First-principles data

r2SCAN+U predicts that Co2NiLi6O6F3 [C2/m, monoclinic] has a cell volume V of 289.8 Å³ and a number of formula units Z of 2.
r2SCAN meta-GGA gives lanthanum dioxide carbonate [C2/c, monoclinic] a unit cell volume of 1381 Å³, a number of formula units Z of 12 and a volume per atom of 14.39 Å³.
MACE-MPA-0 (machine-learned potential) predicts that Ga2BiLaO6 [P-3m1, trigonal] has a unit cell volume of 142.0 Å³ and a number of atoms in the cell of 10.
B3LYP+SOC gives Al2ZnSiP4 [I-42m, tetragonal] a unit cell volume of 326.1 Å³ and a number of formula units Z of 2.
r2SCAN+D3(BJ)-ATM predicts that VY2AsO8 [I-4m2, tetragonal] has a unit cell volume of 315.0 Å³ and a number of formula units Z of 2.
DFT (PBEsol) gives Sc2BN3 [P-3m1, trigonal] a conventional cell volume of 55.36 Å³ and a number of atoms in the cell of 6.
r2SCAN meta-GGA predicts that ST12 carbon has a volume of the conventional unit cell of 67.47 Å³, a number of atoms in the cell of 12 and a volume per atom of 5.622 Å³.
DFT (PBEsol) predicts that orthorhombic platinum monosilicide [Pnma, orthorhombic] has a unit cell volume (8 atoms) of 119.1 Å³.
WC gives CrSi2 [Fddd] a unit cell volume of 280.7 Å³ and a number of formula units Z of 8.
PET-MAD-S 1.6+D3(BJ) (machine-learned potential) gives CaKI2Br [P1, triclinic] a volume of the unit cell (10 atoms) of 410.3 Å³ and a volume per atom of 41.03 Å³.
r2SCAN meta-GGA gives zinc-blende mercury(II) selenide [F-43m, cubic] a volume of the conventional unit cell (8 atoms) of 237.4 Å³.
DFT (PBEsol) predicts that AlB2-type tantalum diboride [P6/mmm, hexagonal] has a volume of the unit cell of 27.09 Å³ and a number of formula units Z of 1.
r2SCAN meta-GGA gives GaTiSc2C [P4/mmm, tetragonal] a unit cell volume (5 atoms) of 82.60 Å³.
r2SCAN meta-GGA predicts that Ga4CdSb4S [I-4, tetragonal] has a volume of the unit cell (Z = 2) of 562.2 Å³ and a volume per atom of 28.11 Å³.
r2SCAN meta-GGA gives bismuth orthophosphate [Cmcm, orthorhombic] a unit cell volume (Z = 4) of 322.3 Å³ and a volume per atom of 13.43 Å³.
MACE-MPA-0 (machine-learned potential) predicts that Sn6Cu3Pd2Co [P3m1, trigonal] has a cell volume of 232.9 Å³ and a number of atoms in the cell of 12.
r2SCAN meta-GGA predicts that Bi2Ca4O9 [P-3c1, trigonal] has a unit cell volume of 433.5 Å³ and a number of atoms in the cell of 30.
PBE+D3(BJ) gives GaAlS3 [R3c, rhombohedral] a unit cell volume (hexagonal axes) of 524.9 Å³ and a number of formula units Z of 6.
r2SCAN+U predicts that RuNiNaF6 [C2/m, monoclinic] has a cell volume (Z = 4) of 564.8 Å³.
rev-vdW-DF2 gives Hf3PtS6Se2 [C2/m] a unit cell volume of 520.3 Å³ and a number of formula units Z of 2.
r2SCAN+U+rVV10 gives PbMnSBr2 [Cmcm] a unit-cell volume of 517.8 Å³, a number of atoms in the cell of 20 and a volume per atom of 25.89 Å³.
r2SCAN+rVV10 predicts that Cs3BN2 [P21/c, monoclinic] has a unit cell volume of 613.9 Å³ and a number of atoms in the cell of 24.
SCAN predicts that chalcopyrite CuAlS2 [I-42d] has a cell volume (16 atoms) of 291.7 Å³ and a volume per atom of 18.23 Å³.
HSE06 hybrid DFT predicts that MnGa(AsO4)2 [C2/c] has a unit cell volume of 756.0 Å³ and a number of atoms in the cell of 48.
SevenNet-l3i5 (machine-learned potential) predicts that Ga5PAs4 [I-4m2, tetragonal] has a unit-cell volume (20 atoms) of 461.7 Å³.
DFT (PBE) gives GaAuPAs [R3m, rhombohedral] a unit-cell volume (hexagonal axes, 12 atoms) of 271.1 Å³.
r2SCAN+SOC predicts that Ir5Y [P6/mmm, hexagonal] has a volume of the conventional unit cell of 103.3 Å³ and a number of atoms in the cell of 6.
r2SCAN meta-GGA predicts that FeVSi [Pnma, orthorhombic] has a unit cell volume of 148.7 Å³, a number of atoms in the cell of 12 and a volume per atom of 12.39 Å³.
r2SCAN meta-GGA predicts that K8Al2O7 [P21/c] has a volume of the unit cell of 1194 Å³, a number of atoms in the cell of 68 and a volume per atom of 17.56 Å³.
PET-MAD-S 1.6 (machine-learned potential) gives In2PSb [P3m1] a unit cell volume of 120.5 Å³, a number of formula units Z of 1 and a volume per atom of 30.12 Å³.
r2SCAN+rVV10 predicts that Cs3O4 [Fdd2, orthorhombic] has a unit cell volume of 1315 Å³, a number of atoms in the cell of 56 and a volume per atom of 23.48 Å³.
r2SCAN meta-GGA gives K2BN2 [I4/mmm, tetragonal] a unit cell volume (10 atoms) of 192.3 Å³.